When Zr$_4$CuGe (zirconium copper germanide) (P4/mcc) is calculated with phonons alone in r²SCAN, at 300 K, the electron λ$_{mfp}$ (300 K, r2SCAN) is 1.8 nm.

When Ti$_4$GeN$_2$ (Cmcm) is calculated with phonons alone in r²SCAN, at 300 K, the electron λ$_{mfp}$ (300 K, r2SCAN) is 4.5 nm.